We ran r²SCAN+rVV10 with HSE06 band edges on a film of Fm3̄m TiC(100) on Fm3̄m LaP(100), coincidence cell 2 (remark: this method failed a lab check: a barrier's change between two metals on one substrate) and found that its Schottky barrier Φ_n is -0.110 eV and its Schottky barrier Φ_p is 0.184 eV.
When Cr(110) on a MgF₂(110) substrate is calculated with r²SCAN+rVV10 with HSE06 band edges, the Schottky barrier Φ_n is 2.75 eV.
When a film of Pm3̄m LuPd(100) on R3c LiTaO₃(112̄0) is calculated with r²SCAN+rVV10 with HSE06 band edges (remark: this method failed a lab check: a barrier's change between two metals on one substrate), the Schottky barrier Φ_n is 0.538 eV and the Schottky barrier Φ_p is 4.71 eV.
We ran r²SCAN+rVV10 with HSE06 band edges on Pd(111) on an YTaO₄(010) substrate and found that its Schottky barrier Φ_n is 1.82 eV.
We ran r²SCAN with HSE06 band edges on Au3Zn on ZnO(10-10) (remark: this method failed its lab check) and found that its Schottky barrier Φ_n is 0.25 eV and its Schottky barrier Φ_p is 2.25 eV.
When a film of P6₃/mmc AuSn(101̄1) on F4̄3m GaN(100) is calculated with r²SCAN+rVV10 with HSE06 band edges (remark: this method failed a lab check: a barrier's change between two metals on one substrate), the Schottky barrier Φ_n is 0.503 eV and the Schottky barrier Φ_p is 2.50 eV.
We ran r²SCAN with HSE06 band edges on the CoSn₂–3C-SiC(100) interface (remark: this method failed its lab check) and found that its Schottky barrier Φ_n is 0.63 eV and its Schottky barrier Φ_p is 1.59 eV.
When a film of C2/m CuAl(112̄) on P4₂/nmc HfO₂(100) is calculated with r²SCAN+rVV10 with HSE06 band edges (remark: this method failed a lab check: a barrier's change between two metals on one substrate), the Schottky barrier Φ_n is 1.74 eV and the Schottky barrier Φ_p is 4.57 eV.
When a film of Fm3̄m Co₂MnSi(110) on R3̄ TiNb₃O₆(101̄1) is calculated with r²SCAN+rVV10 with HSE06 band edges (remark: this method failed a lab check: a barrier's change between two metals on one substrate), the Schottky barrier Φ_n is 0.728 eV and the Schottky barrier Φ_p is 0.620 eV.
When the Mo₂B–InP(110) interface is calculated with r²SCAN with HSE06 band edges (remark: this method failed its lab check), the Schottky barrier Φ_n is 0.31 eV and the Schottky barrier Φ_p is 1.03 eV.
We ran r²SCAN with HSE06 band edges on the Er–GaSb(110) interface (remark: this method failed a lab check: a barrier's change between two contacts on one III–V crystal; this method failed a lab check: a barrier's change between two nitrides or other such compounds on Si or Ge; 4f levels left out) and found that its Schottky barrier Φ_n is 0.309 eV and its Schottky barrier Φ_p is 0.228 eV.
We ran r²SCAN with HSE06 band edges on the V–GaN(101̄0) interface (remark: this method failed its lab check) and found that its Schottky barrier Φ_n is 0.88 eV and its Schottky barrier Φ_p is 2.28 eV.
When Fm-3m LaSe(100) on Pm-3m KMgH3(110) is calculated with r²SCAN+rVV10 with HSE06 band edges (remark: this method failed a lab check: a barrier's change between two metals on one substrate), the Schottky barrier Φ_n is 0.25 eV and the Schottky barrier Φ_p is 3.36 eV.
When a film of I4/mmm In(110) on P2/c ScTaO₄(110), coincidence cell 2 is calculated with r²SCAN+rVV10 with HSE06 band edges (remark: this method failed a lab check: a barrier's change between two metals on one substrate), the Schottky barrier Φ_n is 1.57 eV and the Schottky barrier Φ_p is 4.23 eV.
When Ir(111) on a diamond-structured C(001) substrate is calculated with r²SCAN+rVV10 with HSE06 band edges, the Schottky barrier Φ_n is 4.48 eV.
When GdB2 on AlAs(001) is calculated with r²SCAN with HSE06 band edges (remark: this method failed its lab check; 4f levels left out), the Schottky barrier Φ_n is 1.15 eV and the Schottky barrier Φ_p is 0.85 eV.